DFT results

Q: What does DFT (r2SCAN) give for monoclinic Fe5Ni7 in C2/m?
A: The ρλ product along the least favorable axis is 11.9 ×10⁻¹⁶ Ω m² and the degree of transport spin polarisation is 81 %.

Task: estimate the r2SCAN+rVV10 shifted to the HSE06 gap result for triclinic C11H12N4O3S in P-1.
Answer: refractive index n (λ → ∞) 1.82, high-frequency relative permittivity 3.32, optical constant n at 589 nm 1.88, optical anisotropy Δn in the long-wavelength limit 0.410, birefringence at 589 nm 0.490 and Abbe value 17